Simulation summary

FeCo3Ni [P21/m] was studied in PBEsol+DMFT, where its largest long-lived d-shell local moment in the paramagnetic state equals 2.102 μ_B and its largest instantaneous d-shell moment m_inst equals 2.530 μ_B.
zinc-blende BeSe [F-43m] (-2.4% (111) biaxial strain) was studied in PBEsol on HSE06 bands+SOC, where its one-third of the trace of the electron mobility tensor at 300 K equals 594.4 cm2/V·s, its average in-plane electron mobility at 300 K (strain plane) equals 582.6 cm2/V·s, its electron mobility perpendicular to the strained plane at 300 K equals 618.0 cm2/V·s, its direction-averaged hole drift mobility at 300 K equals 457.7 cm2/V·s, its 300 K average hole mobility in the plane of the applied strain equals 599.4 cm2/V·s and its hole mobility μ_⊥ at 300 K (perpendicular to the strain plane) equals 174.3 cm2/V·s.
Within r2SCAN with HSE06 band edges, substitutional chlorine on the oxygen site in triclinic La2O7Si2 [P1] (1a site (0.64, 0.04, 0.01), most favorable growth conditions for the defect) (remark: further charges may be stable) is found to have a defect formation energy E^f for a mid-gap Fermi level of 1.54 eV.
Within DFT (r2SCAN), Na2SeO3 [P21/c] is found to have an elastic constant C44 of 23.7 GPa, an elastic constant C55 of 21.6 GPa, an elastic constant C66 of 27.0 GPa, an elastic constant C15 of -6.5 GPa, an elastic constant C25 of 0.7 GPa and an elastic constant C35 of -7.8 GPa.
Within r2SCAN+rVV10 with HSE06 band edges, interstitial H in RbDyS2 [R-3m] (in the growth that favours it most) is found to have a defect formation energy E^f for a mid-gap Fermi level of 1.69 eV.
orthorhombic BiO4W [Pna21] was studied in r2SCAN+U, where its calculated direct band gap equals 1.27 eV.
Within DFT (r2SCAN), hexagonal Hf2TiZn6 [P6/mmm] is found to have a K_0 of 118 GPa.
Within PET-OMat-S (machine-learned potential), rhombohedral As3Ga4InSb2 [R3m] is found to have an E_f of -0.18 eV per atom.
triclinic BeHfO5Si [P1] was studied in DFT (r2SCAN), where its net spin moment equals 0.00 μB per atom.
monoclinic C7H4O3Pb [P21/c] was studied in r2SCAN+rVV10, where its E_f equals -0.44 eV per atom.
Within DFT (r2SCAN), monoclinic Cd3Hg2Se4Te [Cm] is found to have an average distance from Hg to its 4 nearest neighbors of 2.718 Å.
Within r2SCAN+rVV10, triclinic C20H20F6O4PS8 [P-1] is found to have a C 2p contribution to N(E_F) in states per eV per C atom of 0.066, a H 1s contribution to N(E_F) in states per eV per H atom of 0.001, a P 3p contribution to N(E_F) in states per eV per P atom of 0.00, an O 2p contribution to N(E_F) in states per eV per O atom of 0.048, a S 3p contribution to N(E_F) in states per eV per S atom of 0.24 and a F 2p contribution to N(E_F) in states per eV per F atom of 0.00.
Within r2SCAN+DMFT at 600 K with a fixed double counting, paramagnetic, Nb2MnFe3 [P63/mmc] (double counting: fixed, kelvin: 600) is found to have a DMFT gap in the paramagnetic phase of 0.0 eV, a max. long-lived local moment m_z (DMFT, PM phase) of 0.61 μ_B and a highest DMFT-calculated instantaneous local moment along the quantization axis of 2.17 μ_B.
tetragonal Ag2Au8Sb [P4/mmm] was studied in DFT (r2SCAN), where its real relative permittivity (n² − k²) at 633 nm equals -12 and its Im(ε) at 633 nm equals 9.8.
Within r2SCAN-L, hexagonal ScTa3Zr2 [P-62m] is found to have a density of electronic states g(E) within roughly 0.2 eV on either side of the Fermi level of 1.310 states/eV per atom.
Within DFT (r2SCAN), orthorhombic Hf2Rh4Si4Zr [Immm] is found to have an average imaginary part of the interband relative permittivity (800–2500 nm) of 23.
Within r2SCAN+rVV10, C15H10AgN5O4 [P21] is found to have a Pugh ratio (K/G) of 3.27, a longitudinal wave velocity of 3.49 km/s, a shear-wave speed c_s of 1.63 km/s, a mean sound speed of 1.83 km/s, a Θ_D of 250 K and a κ_min of 0.79 W/(m·K).
Within DFT (r2SCAN), MnFe2 [C2/m] is found to have a modulus of elasticity in shear of 51.0 GPa, a Young modulus of 133 GPa, a Poisson ratio of 0.30, a mass per unit volume of 7.49 g/cm^3, a bulk modulus (K) of 111 GPa and a universal elastic anisotropy (A_U) of 2.5.
orthorhombic Pd6Ti5Zn [Immm] was studied in DFT (r2SCAN), where its Ti 3d contribution to N(E_F) in states per eV per Ti atom equals 1.27, its Pd 4d contribution to N(E_F) in states per eV per Pd atom equals 0.30 and its Zn 3d contribution to N(E_F) in states per eV per Zn atom equals 0.010.
Within r2SCAN+U, monoclinic Bi6CoO16S2 [C2] is found to have an ω_max of 1195 1/cm, a highest long-wavelength LO phonon frequency ω_LO of 1195 1/cm, a phonon band centre of 363 1/cm, a Θ_D from the first moment of the phonon DOS of 697 K, a max. phononic bandgap width of 331 1/cm and a zero-point energy of 67.5 meV per atom.
monoclinic HfSe6Ti [Pm] (in the HfTiS6 lattice) was studied in rVV10, where its lowest optical-branch frequency at the BZ center (negative for an imaginary mode) equals 53.66 1/cm.
trigonal HfN2Zn [P3m1] was studied in r2SCANh, where its net spin moment equals 0.00 μB per atom.
orthorhombic N2OSi2 [Pbcn] (temperature: 300) was studied in hybrid DFT (HSE06), where its lattice thermal conductivity along the most conductive direction at 300 K from the Boltzmann transport equation with HSE06 equals 79.27 W/(m·K), its average lattice thermal conductivity without isotope scattering at 300 K from the Boltzmann transport equation using HSE06 equals 70.14 W/(m·K), its relative contribution of four-phonon processes to the scattering of heat-carrying modes at 300 K, from the Boltzmann transport equation with HSE06 equals 7.0 %, its phonon mean free path at 50% cumulative lattice thermal conductivity at 300 K (BTE, HSE06) equals 218.8 nm, its a-axis lattice thermal conductivity at 300 K (BTE, HSE06) equals 53.49 W/(m·K) and its κ_lat along the b axis at 300 K from the phonon Boltzmann equation in HSE06 equals 74.02 W/(m·K).
Within r2SCAN+rVV10 with HSE06 band edges, interstitial hydrogen in FeOCl-type BrNTi (under the most favorable growth conditions for the defect) is found to have a formation energy at the VBM for charge state +1 of -0.60 eV and a formation energy at the VBM for charge state 0 of 0.99 eV.